r2SCAN+rVV10 run on chalcopyrite copper aluminum diselenide finished: total spin moment = 0.00 μB/formula unit
HSE06 run on Ir3O8W (Immm, #71) finished: total spin moment = 1.01 μB/formula unit
r2SCAN+U run on BBr12Ce7 (R-3, #148) finished: net magnetic moment = 0.00 μB per formula unit
r2SCAN run on Li6Be2O5 (C2) finished: total magnetic moment = 0.00 μB per formula unit
r2SCAN+rVV10 run on I6Sc2Tl (C2/m, #12) finished: magnetic moment per formula unit = 0.00 μB
PBEsol run on CN2Ta2Ti (P3m1, #156) (remark: another spin order may be lower) finished: net magnetic moment = 0.54 μB per formula unit
rMS-RPBEl run on AuFe2Pt (P4/mmm, #123) finished: net magnetic moment = 6.47 μB per formula unit
r2SCAN run on BCoNSc (P4/nmm, #129) finished: net moment = 0.09 μB/formula unit
r2SCAN run on Al6Fe (Cmcm, #63) finished: magnetic moment = 0.00 μB/formula unit
r2SCAN run on AlGdNb2O6 (C2, #5) (remark: the magnetic order is undecided) finished: total spin moment = 7.0 μB/formula unit
r2SCAN run on Sc3Co2Ga9 (Immm) finished: net moment = 0.00 μB per formula unit
LDA run on Co10NiCu (P3m1) (remark: another spin order may be lower) finished: net moment = 16.42 μB/formula unit